First-principles data

ZnErCsSe3 (space group Cmcm) by r2SCAN+rVV10 -> Cs RMS displacement per axis at 298 K 0.146 Å, Er RMS displacement per axis at 298 K 0.101 Å, Zn RMS displacement per axis at 298 K 0.115 Å, Se RMS displacement per axis at 298 K 0.103 Å
CuMnVS4 (space group Imma) by DFT (r2SCAN) -> Cu RMS displacement per axis at 298 K 0.094 Å, Mn RMS displacement per axis at 298 K 0.080 Å, V RMS displacement per axis at 298 K 0.091 Å, S RMS displacement per axis at 298 K 0.083 Å
TaLi4N3 (space group Ibca) by DFT (r2SCAN) -> Li RMS displacement per axis at 298 K 0.104 Å, Ta RMS displacement per axis at 298 K 0.058 Å, N RMS displacement per axis at 298 K 0.076 Å
CuSr2O2F2 (space group I4/mmm) by DFT (r2SCAN) -> Sr RMS displacement per axis at 298 K 0.078 Å, Cu RMS displacement per axis at 298 K 0.071 Å, O RMS displacement per axis at 298 K 0.087 Å, F RMS displacement per axis at 298 K 0.095 Å
In2Rh4MgY (space group P4/mmm) by DFT (r2SCAN) -> Y RMS displacement per axis at 298 K 0.066 Å, Mg RMS displacement per axis at 298 K 0.083 Å, Rh RMS displacement per axis at 298 K 0.073 Å, In RMS displacement per axis at 298 K 0.070 Å
La3OsO7 (space group Cmcm) by DFT (r2SCAN) -> La RMS displacement per axis at 298 K 0.081 Å, Os RMS displacement per axis at 298 K 0.056 Å, O RMS displacement per axis at 298 K 0.096 Å
NaZnSiO3(OH) (space group P212121) by DFT (r2SCAN) -> Na RMS displacement per axis at 298 K 0.132 Å, Zn RMS displacement per axis at 298 K 0.090 Å, H RMS displacement per axis at 298 K 0.143 Å, Si RMS displacement per axis at 298 K 0.081 Å, O RMS displacement per axis at 298 K 0.105 Å
C40 titanium disilicide (space group P6_222) by DFT (r2SCAN) -> Ti RMS displacement per axis at 298 K 0.055 Å, Si RMS displacement per axis at 298 K 0.070 Å
RhSbSe4 (space group C2/m) by r2SCAN+rVV10 -> Rh RMS displacement per axis at 298 K 0.074 Å, Sb RMS displacement per axis at 298 K 0.087 Å, Se RMS displacement per axis at 298 K 0.088 Å
InBiTe (space group Pnma) by r2SCAN+rVV10 -> Bi RMS displacement per axis at 298 K 0.131 Å, In RMS displacement per axis at 298 K 0.134 Å, Te RMS displacement per axis at 298 K 0.126 Å
Nb3Cl8 (triniobium octachloride) (space group P-3m1) by r2SCAN+rVV10 -> Nb RMS displacement per axis at 298 K 0.084 Å, Cl RMS displacement per axis at 298 K 0.104 Å
Cu3MnSe2S2 (space group Cmm2) by DFT (r2SCAN) -> Cu RMS displacement per axis at 298 K 0.126 Å, Mn RMS displacement per axis at 298 K 0.096 Å, Se RMS displacement per axis at 298 K 0.108 Å, S RMS displacement per axis at 298 K 0.107 Å
La5Pt2O12 (space group C2/m) by DFT (r2SCAN) -> La RMS displacement per axis at 298 K 0.070 Å, Pt RMS displacement per axis at 298 K 0.058 Å, O RMS displacement per axis at 298 K 0.083 Å
Sr6CdHf(BO3)6 (space group R-3) by DFT (r2SCAN) -> Sr RMS displacement per axis at 298 K 0.091 Å, Cd RMS displacement per axis at 298 K 0.084 Å, Hf RMS displacement per axis at 298 K 0.067 Å, B RMS displacement per axis at 298 K 0.082 Å, O RMS displacement per axis at 298 K 0.098 Å
Cr2AlC (chromium aluminum carbide) (space group R3m) by DFT (r2SCAN) -> Cr RMS displacement per axis at 298 K 0.055 Å, Al RMS displacement per axis at 298 K 0.071 Å, C RMS displacement per axis at 298 K 0.062 Å
Fr2SrV4O12 (space group P4/mmm) by r2SCAN+U -> Fr RMS displacement per axis at 298 K 0.122 Å, Sr RMS displacement per axis at 298 K 0.096 Å, V RMS displacement per axis at 298 K 0.089 Å, O RMS displacement per axis at 298 K 0.138 Å
half-Heusler CoZrSb by DFT (r2SCAN) -> Zr RMS displacement per axis at 298 K 0.062 Å, Co RMS displacement per axis at 298 K 0.064 Å, Sb RMS displacement per axis at 298 K 0.061 Å
SrO2 (strontium peroxide) (space group C2/c) by DFT (r2SCAN) -> Sr RMS displacement per axis at 298 K 0.087 Å, O RMS displacement per axis at 298 K 0.102 Å
Ni3Te2 (space group P2_1/m) by DFT (r2SCAN) -> Ni RMS displacement per axis at 298 K 0.098 Å, Te RMS displacement per axis at 298 K 0.085 Å
Y2PtSi3 (space group P6/mmm) by DFT (r2SCAN) -> Y RMS displacement per axis at 298 K 0.076 Å, Pt RMS displacement per axis at 298 K 0.071 Å, Si RMS displacement per axis at 298 K 0.078 Å
YMgNi4 (space group F-43m) by DFT (r2SCAN) -> Y RMS displacement per axis at 298 K 0.075 Å, Mg RMS displacement per axis at 298 K 0.091 Å, Ni RMS displacement per axis at 298 K 0.076 Å
BeB2C2 (space group Pmmn) by DFT (r2SCAN) -> Be RMS displacement per axis at 298 K 0.077 Å, B RMS displacement per axis at 298 K 0.059 Å, C RMS displacement per axis at 298 K 0.059 Å
NaCl-type gadolinium monotelluride by r2SCAN+rVV10 -> Gd RMS displacement per axis at 298 K 0.114 Å, Te RMS displacement per axis at 298 K 0.101 Å
CaPdIrO6 (space group P-31c) by DFT (r2SCAN) -> Ca RMS displacement per axis at 298 K 0.085 Å, Pd RMS displacement per axis at 298 K 0.065 Å, Ir RMS displacement per axis at 298 K 0.065 Å, O RMS displacement per axis at 298 K 0.088 Å
Be2MgAs2 (space group P-3m1) by DFT (r2SCAN) -> Mg RMS displacement per axis at 298 K 0.108 Å, Be RMS displacement per axis at 298 K 0.100 Å, As RMS displacement per axis at 298 K 0.079 Å
InAgGeSe4 (space group I-4) by r2SCAN+rVV10 -> Ag RMS displacement per axis at 298 K 0.156 Å, In RMS displacement per axis at 298 K 0.121 Å, Ge RMS displacement per axis at 298 K 0.104 Å, Se RMS displacement per axis at 298 K 0.116 Å
TiCr2Ag2S6 (space group P-31m) by DFT (r2SCAN) -> Ag RMS displacement per axis at 298 K 0.204 Å, Cr RMS displacement per axis at 298 K 0.089 Å, Ti RMS displacement per axis at 298 K 0.145 Å, S RMS displacement per axis at 298 K 0.099 Å
MnKSb (space group P4/nmm) by r2SCAN+rVV10 -> K RMS displacement per axis at 298 K 0.135 Å, Mn RMS displacement per axis at 298 K 0.113 Å, Sb RMS displacement per axis at 298 K 0.107 Å